First-principles data

Ni3Pt5Pd6Al2 in C2
functional: DFT-PBEsol
spin polarisation in the vicinity of the Fermi level: -18.48 %
largest local spin magnetic moment μ_spin: 0.556 Bohr magnetons
Pt4Pd3Al–Ni4Pd3Al mixing energy (I4/mmm endmembers as reference): -8.805 meV per atom